## Cr1 F3 Ga1 [P1̄]
r2SCAN+U+rVV10 results
elastic constant (C44): 6.3 GPa
elastic constant (C55): 16.4 GPa
elastic constant (C66): 20.9 GPa
elastic constant (C14): -2.5 GPa
elastic constant (C15): -7.0 GPa
elastic constant (C16): -5.8 GPa

## F1 S1 Tb1 [P4/nmm]
r2SCAN results
electron Frohlich coupling: 1.40
electron polaron binding: 62 meV
electron polaron mass: 0.50 m_e
hole Frohlich coupling: 1.92
hole polaron binding: 86 meV
hole polaron mass: 1.1 m_e

## Fe1 Tc1 Ti2 [R3̄m], (112̄6) slab
r2SCAN results
surface energy: 2.7 J/m2

## gallium orthovanadate (GaVO₄) [I4₁/a]
r2SCAN+D3(BJ) results
remark: doubtful: it relaxed to a cell whose proportions differ from the given one's by over 8%
volume: 11 Å³/atom

## Ca1 Cu1 Si2 [P2₁/m]
r2SCAN results
nearest neighbours (Si–Si): 2.34 Å
nearest neighbours (Cu–Si): 2.35 Å
nearest neighbours (Ca–Cu): 3.04 Å

## distorted infinite-layer CaFeO₂, start: r²SCAN
spin-polarised G₀W₀@r2SCAN (with r2SCAN+U's spin-orbit coupling added) results
band gap by G0W0 from r2SCAN with spin-orbit coupling: 2.17 eV
splitting of the conduction edge between the spins by G0W0 from r2SCAN with spin-orbit coupling: 0.00 eV
margin from the conduction edge up to the lowest empty d level by G0W0 from r2SCAN with spin-orbit coupling: 0.00 eV

## CaLaGa2 [Amm2]
r2SCAN results
elastic constant (C44): 25.0 GPa
elastic constant (C55): 29.3 GPa
elastic constant (C66): 46.5 GPa

## S1 Si1 Te1 [P2₁/c], temp. 300 K
r2SCAN+rVV10 results
frequency below which heat is carried in 100 nm grains (50%): 36 cm-1
frequency below which heat is carried in 100 nm grains (90%): 352 cm-1

## As1 Hf4 Ni1 [I422]
r2SCAN results
formation energy: -0.6 eV/atom

## C₂₄H₂₂Cu₂I₂N₄ [P1̄]
r2SCAN+rVV10 results
electron effective mass: 3.10 m_e

## Ge1 O8 Si1 Sn2 [I4̄]
r2SCAN results
density: 6.401 g/cm³
mean distance to the nearest neighbour: 1.778 Å
lattice constant a: 4.745 Å
lattice constant c: 10.74 Å
mean distance from the Sn site to its 8 nearest neighbours: 2.202 Å

## Ta5 W3 [P4/mmm], (110) slab, 11.4-Å-thick slab
r2SCAN results
work function: 4.9 eV

## SnTeI6 [C2/m]
r2SCAN+rVV10 results
electrons per atom (filled shells, Sn 5s): 1.6
band centre from the Fermi level (filled shells, Sn 5s): -6.90 eV
electrons per atom (filled shells, Sn 5p): 2.0
electrons per atom (filled shells, Te 5s): 2.0
band centre from the Fermi level (filled shells, Te 5s): -11.81 eV
electrons per atom (filled shells, Te 5p): 3.5

## F8 Hg1 K2 Pb1 [P2/m]
r2SCAN results
formation energy: -2.3 eV/atom

## Br2 Cd1 F2 Rb2 [I4/mmm]
WC results
formation energy: -2.2 eV/atom

## Tl2PuSbSe4 [P2/m]
r2SCAN+rVV10 results
electrons per atom (filled shells, Sb 5s): 1.9
band centre from the valence band top (filled shells, Sb 5s): -8.32 eV
electrons per atom (filled shells, Sb 5p): 2.3
electrons per atom (filled shells, Se 4p): 4.5
band centre from the valence band top (filled shells, Se 4p): -2.60 eV

## AlF₃(112̄0) (rhombohedral trifluoride structure) covered by Ta(110)
r2SCAN+rVV10 with HSE06 band edges results
electron barrier: 3.45 eV

## PbSe(110) [Fm3̄m]/SnO₂(110) [P4₂/mnm] heterointerface, fit 3
r2SCAN+rVV10 with HSE06 band edges results
valence offset (film less substrate): 3.23 eV
conduction offset (film less substrate): 0.692 eV

## Be2 N3 P1 [Cmc2₁], neutral vacant phosphorus site, P-rich growth conditions
r2SCAN results
unrelaxed formation energy: 13.20 eV
change of net moment: 1 μB

## Ba2 Bi2 O2 Te3 [C2/m]
r2SCANh results
remark: without LO-TO splitting
highest zone-center phonon: 523 cm-1

## GaAsS4 [P21/c]
r2SCAN+rVV10 results
energy above hull: 75 meV/atom
cohesive energy: 3.40 eV/atom
density: 3.12 g/cm³

## Cr1 S4 Zn2 [P1]
r2SCAN+rVV10 results
calculated band gap: 0.0 eV

## spinel HgAl₂Se₄, holes
HSE06 + spin-orbit coupling results
highest power factor over relaxation time (300 K): 24 ×10¹⁰ W/(m K² s)
highest power factor over relaxation time (600 K): 49 ×10¹⁰ W/(m K² s)
highest power factor over relaxation time (900 K): 63 ×10¹⁰ W/(m K² s)

## BaSn2I6 [R-3m]
r2SCAN+rVV10 results
energy above hull: 62 meV/atom
cohesive energy: 2.97 eV/atom
density: 4.77 g/cm³
formation energy with spin-orbit coupling: -0.966 eV/atom